DFT results

HfWO4 (hafnium tungsten oxide) in I41md, tetragonal; PET-OMat-S (machine-learned potential); volume of the conventional unit cell (Z = 4): 301.7 Å³; volume per atom: 12.57 Å³
Al5InAs6 (aluminum indium arsenide) in P-31m, trigonal; MS1; volume of the conventional unit cell: 228.6 Å³; number of atoms in the cell: 12; volume per atom: 19.05 Å³
BiGaTe3 (bismuth gallium telluride) in R3m, rhombohedral; PBEsol; volume of the conventional unit cell (hexagonal axes, Z = 3): 430.5 Å³
YCd3 intermetallic in Fm-3m, cubic; SevenNet-0 (machine-learned potential); volume of the conventional unit cell: 373.4 Å³; number of atoms in the cell: 16
WMo3N4 (tungsten molybdenum nitride) in Cmm2, orthorhombic; HSE12+SOC; volume of the conventional unit cell: 157.9 Å³; number of formula units Z: 2
TiBe5 intermetallic in P6/mmm, hexagonal; r2SCAN; volume of the conventional unit cell: 56.58 Å³; number of atoms in the cell: 6
IrI3 (iridium iodide) in P-31m, trigonal; LDA; volume of the conventional unit cell (8 atoms): 258.6 Å³
YBiC3N6 in Cm, monoclinic; vdW-DF-C09; volume of the conventional unit cell (22 atoms): 291.2 Å³; volume per atom: 13.24 Å³
HfGe3O8 in C2/m, monoclinic; PBEsol; volume of the conventional unit cell: 245.7 Å³; number of formula units Z: 2
La2MgPtGe2 (lanthanum magnesium platinum germanide) in P3m1, trigonal; PBE; volume of the conventional unit cell: 146.4 Å³; number of atoms in the cell: 6
LiHf4InC2 (lithium hafnium indium carbide) in P-6m2, hexagonal; PBEsol; volume of the conventional unit cell (8 atoms): 140.1 Å³; volume per atom: 17.52 Å³
InY3Al2N6 (indium yttrium aluminum nitride) in P3m1, trigonal; PBEsol; volume of the conventional unit cell: 179.2 Å³; number of formula units Z: 1
MgHf2C (magnesium hafnium carbide) in R-3m, rhombohedral; PET-OMAD-S (machine-learned potential); volume of the conventional unit cell (hexagonal axes): 212.1 Å³; number of atoms in the cell: 12; volume per atom: 17.68 Å³
ScGaRh2O6 in R3; r2SCAN; volume of the conventional unit cell (hexagonal axes, Z = 3): 320.1 Å³; volume per atom: 10.67 Å³
Sr2PdCdO4 (strontium palladium cadmium oxide) in P4/mmm, tetragonal; PBEsol; volume of the conventional unit cell (8 atoms): 141.2 Å³
Ag2HgSiTe4 in I-42m, tetragonal; r²SCAN+rVV10; volume of the conventional unit cell: 495.8 Å³; number of atoms in the cell: 16
GaAl5Se6 in C2/m; r²SCAN+rVV10; volume of the conventional unit cell (48 atoms): 1198 Å³; volume per atom: 24.96 Å³
K4Na4SOSe2 in I4mm; LAK; volume of the conventional unit cell (Z = 2): 604.0 Å³
In3AlSb4 in Pm; PBEsol; volume of the conventional unit cell: 265.0 Å³; number of formula units Z: 1
Cu2MnBr4 (copper manganese bromide) in I-42m, tetragonal; r²SCAN+U+rVV10; volume of the conventional unit cell: 353.4 Å³; number of atoms in the cell: 14; volume per atom: 25.24 Å³
YRu2Si2 (yttrium ruthenium silicide) in I4/mmm, tetragonal; PBEsol; volume of the conventional unit cell (Z = 2): 162.9 Å³
BiInH6 (bismuth indium hydride) in I4/mmm, tetragonal; PBEsol; volume of the conventional unit cell: 255.5 Å³; number of atoms in the cell: 16; volume per atom: 15.97 Å³
W2Co3Cu3 intermetallic in R32, rhombohedral; EAM (force field); volume of the conventional unit cell (hexagonal axes, 24 atoms): 311.9 Å³
ScAlO3 (scandium aluminum oxide) in R3c, rhombohedral; PBE; volume of the conventional unit cell (hexagonal axes, Z = 6): 301.3 Å³
K5Ti6Te12 (potassium titanium telluride) in Pm, monoclinic; r²SCAN+rVV10; volume of the conventional unit cell (Z = 1): 698.3 Å³; volume per atom: 30.36 Å³
VSeCl in P21/m, monoclinic; rVV10 (remark: doubtful: the run may have ended in a false, metastable or unconverged electronic or spin state); volume of the conventional unit cell (Z = 2): 123.1 Å³
Ta3Os9Si3B2 in P-62m, hexagonal; r2SCAN; volume of the conventional unit cell: 225.6 Å³; number of formula units Z: 1
Cu12MgAl3S15Cl in R3m, rhombohedral; r2SCAN; volume of the conventional unit cell (hexagonal axes): 1748 Å³; number of formula units Z: 3
MgZnAsI in P3m1; LDA; volume of the conventional unit cell (4 atoms): 111.4 Å³
MgAl2 in P-3m1; EAM (force field); volume of the conventional unit cell: 55.43 Å³; number of formula units Z: 1
Ti2InN in R-3m; r²SCAN+SOC; volume of the conventional unit cell (hexagonal axes): 172.1 Å³; number of formula units Z: 3
HfTa2W8 intermetallic in C2/m, monoclinic; PET-MAD-S 1.6 (machine-learned potential); volume of the conventional unit cell (Z = 2): 366.5 Å³